Calculated properties

r2SCAN+rVV10 run on KSrNpBr6 (space group P-31c) finished: calculated band gap E_g = 1.9 eV
MS0 run on AgMn2InTe4 (space group I-42m, tetragonal), +0.75% biaxial strain parallel to (001) finished: calculated band gap E_g = 1.4 eV
GGA-PBEsol run on MgTiAu4 (space group Cmmm, orthorhombic) finished: calculated band gap E_g = 0.0 eV
rVV10 run on PoTeSe4 (space group P2/m, monoclinic), under +3.6% shear between [100] and [010] finished: calculated band gap E_g = 0.0 eV
evGW@r2SCAN run on Zn2In2As2SeS (space group Pm, monoclinic), (1,1) superlattice finished: calculated band gap E_g = 1.0 eV
r²SCAN run on (11-20)-oriented Ba2SnTe3 surface (space group P-3m1, trigonal), 9.5 Å slab finished: calculated band gap E_g = 1.7 eV
r2SCAN+rVV10 run on C15H8Br2O3 (space group P-1) finished: calculated band gap E_g = 2.3 eV
B3PW91 run on Hf4ZrSSe9 (space group Cm, monoclinic) finished: calculated band gap E_g = 1.5 eV
HSE run on Na2ZnPtO4 (space group P2/m, monoclinic) finished: calculated band gap E_g = 2.6 eV
r²SCAN run on Mg4HfN4 (space group P2/m) finished: calculated band gap E_g = 1.7 eV
r²SCAN run on ZrTa5C2 (space group C2/m, monoclinic) finished: calculated band gap E_g = 0.0 eV
HSE run on Li3V2O2(PO4)2 (space group P-1, triclinic) finished: calculated band gap E_g = 2.0 eV